First-principles data

CuPt-ordered In2AsSb | PET-OMAD-S (machine-learned potential) | conventional cell volume (hexagonal axes, 12 atoms): 376.7 Å³
K2SnF6 in P-3m1 | TPSS | conventional cell volume (9 atoms): 151.5 Å³ | volume per atom: 16.84 Å³
La5Rh2Au5 in C2/m, monoclinic | r²SCAN | conventional cell volume: 608.4 Å³ | number of formula units Z: 2
HfWCN in P3m1 | MACE-MPA-0 (machine-learned potential) | conventional cell volume (Z = 1): 44.75 Å³ | volume per atom: 11.19 Å³
Zr2Rh6B in Fm-3m, cubic | GGA-PBEsol | conventional cell volume (36 atoms): 505.9 Å³ | volume per atom: 14.05 Å³
CrNi3Mo4B4 in Aem2, orthorhombic | r²SCAN | conventional cell volume: 504.7 Å³ | number of atoms in the cell: 48 | volume per atom: 10.51 Å³
TaTiCo5Ru in Pmm2, orthorhombic | GGA-PBEsol | conventional cell volume (Z = 1): 94.90 Å³ | volume per atom: 11.86 Å³
BaLaO2 in Fd-3m, cubic | r²SCAN | conventional cell volume: 1208 Å³ | number of formula units Z: 16
MnFeO3 in Cc, monoclinic | r2SCAN+U | conventional cell volume (20 atoms): 204.2 Å³
InAlN2 in Cm, monoclinic | GGA-PBE | conventional cell volume: 315.6 Å³ | number of atoms in the cell: 24 | volume per atom: 13.15 Å³
Li2SrPH in Cmcm, orthorhombic | vdW-DF-cx | conventional cell volume: 326.5 Å³ | number of formula units Z: 4
Ag2POF5 in Imm2, orthorhombic | r2SCANh | conventional cell volume (18 atoms): 285.3 Å³
NiRhP6 in C2/m, monoclinic | r²SCAN | conventional cell volume: 497.6 Å³ | number of atoms in the cell: 32
B5N3P2 in Imm2, orthorhombic | LDA | conventional cell volume (20 atoms): 155.6 Å³
face-centered cubic palladium | GGA-PBEsol | conventional cell volume (4 atoms): 58.24 Å³ | volume per atom: 14.56 Å³
La2Cu2In in P4/mbm, tetragonal | PET-OMat-S (machine-learned potential) | conventional cell volume: 243.9 Å³ | number of formula units Z: 2
Mn3PdPt2Ni6 in C2/m, monoclinic | r²SCAN | conventional cell volume (24 atoms): 300.8 Å³ | volume per atom: 12.53 Å³
ScAuGe in P6_3mc, hexagonal | GGA-PBE | conventional cell volume (6 atoms): 113.9 Å³
LuSc2N3 in P-3m1, trigonal | GGA-PBEsol | conventional cell volume: 70.68 Å³ | number of atoms in the cell: 6 | volume per atom: 11.78 Å³
AgBiS2 in R-3m | r2SCAN+D4 | conventional cell volume (hexagonal axes, Z = 3): 262.9 Å³
FeCoB2 in Pmc2_1, orthorhombic | r²SCAN | conventional cell volume: 62.32 Å³ | number of atoms in the cell: 8
potassium monouranate (K2UO4) in I4/mmm, tetragonal | GGA-PBEsol | conventional cell volume (14 atoms): 245.6 Å³
dinickel boride (Ni2B) in P6_3/mmc, hexagonal | r²SCAN | conventional cell volume: 54.49 Å³ | number of atoms in the cell: 6
ZnO in R3m | GGA-PBEsol | conventional cell volume (hexagonal axes): 282.5 Å³ | number of atoms in the cell: 24
TiMn3RuP4 in P2_1/m, monoclinic | r2SCAN+rVV10 | conventional cell volume (18 atoms): 242.5 Å³
Ba3MnGe4Sb2 in Cmcm, orthorhombic | r²SCAN | conventional cell volume: 1179 Å³ | number of formula units Z: 4 | volume per atom: 29.47 Å³
GaInSb2 in P3m1, trigonal | SevenNet-0 (machine-learned potential) | conventional cell volume: 133.1 Å³ | number of formula units Z: 1
BaCdO2 in Pnma, orthorhombic | GGA-PBEsol | conventional cell volume: 264.2 Å³ | number of atoms in the cell: 16
KTlPdClBr3 in Pm, monoclinic | MACE-MPA-0 (machine-learned potential) | conventional cell volume: 255.7 Å³ | number of formula units Z: 1 | volume per atom: 36.53 Å³
calcium metaborate (CaB2O4) in P6_3, hexagonal | r²SCAN | conventional cell volume (56 atoms): 500.6 Å³
lithium aluminum ditelluride (LiAlTe2) in Pna2_1, orthorhombic | HSE | conventional cell volume: 482.1 Å³ | number of formula units Z: 4
gamma-Sr2GeSe4 | r2SCAN+rVV10 | conventional cell volume: 804.4 Å³ | number of atoms in the cell: 28